Computed values

BaPdMnGa (R3m) was studied in optPBE-vdW, where its ΔH$_{f}$ equals -0.32 eV per atom.
Within r2SCAN+D3(BJ), Sc$_{2}$SSe$_{2}$ (C2/m) is found to have a ΔH$_{f}$ of -2.10 eV per atom.